According to r²SCAN+rVV10 shifted to the HSE06 gap, Ba₂MnScS₅ (space group Cmc2₁, #36) has a refractive index at long wavelengths of 2.78, an electronic permittivity of 7.74, a refractive index at 589 nm of 2.22, a birefringence at long wavelengths of 0.338, a birefringence at 589 nm of 0.660 and an onset of direct absorption at 1 per μm of 1.07 eV.
According to r²SCAN, AuZn₁₃ (space group C2/m, #12) has a formation energy of 0.0 eV/atom.